Calculated properties

| Compound | Space group | Functional | Ni²⁺ ³T_2 absorption band energy [eV] | Ni²⁺ ³A_2 → ³T_1(F) transition energy [eV] | Ligand-field excitation energy to the ³T_1(P) state of nickel(II) [eV] |
|---|---|---|---|---|---|
| Na3Zn2SbO6 | C2/m | NEVPT2 | 1.06 | 1.79 | 3.37 |